Simulation summary

Within r2SCAN with spin-orbit coupling, Cd3PI3 [Pmm2] is found to have an overall share of the conduction edge's spins on one axis in r2SCAN of 60 % and a valley splitting of the valence edge in r2SCAN of 0.000 meV.